Simulation summary

compound & symmetry & functional & computed E_g^dir (with SOC) [eV] \\
\hline
Ac3PaP2N8 & P-3m1 & r2SCAN meta-GGA & 1.85 \\
RbNa2Tl3Cl6 & C2/m & r2SCAN+rVV10 & 3.59 \\
NaTlS3 & Cm & r2SCAN+rVV10 & 1.34 \\
CaLaMgTaO6 & Pc & r2SCAN meta-GGA & 4.67 \\
Ra2Cu2O3 & C2/m & r2SCAN meta-GGA & 2.00 \\
AuAlS2 & R-3m & r2SCAN meta-GGA & 2.27 \\
La3CI5 & P-1 & r2SCAN+rVV10 & 0.34 \\
UO2Br2 (uranyl dibromide) & Pnma & r2SCAN meta-GGA & 1.22 \\
Ag2ThI8 & C2/m & r2SCAN+rVV10 & 1.50 \\
KNa2TlCl6 & R3 & r2SCAN+rVV10 & 2.95 \\
anglesite (plumbous sulfate) & Pnma & r2SCAN meta-GGA & 4.37 \\
LaMgAuTe3 & P2_1/m & r2SCAN+rVV10 & 0.17 \\